Simulation summary

* Ni3Pd2 (R-3m, #166): r2SCAN meta-GGA (remark: the magnetic order is undecided) total spin moment per formula unit 0.00 μB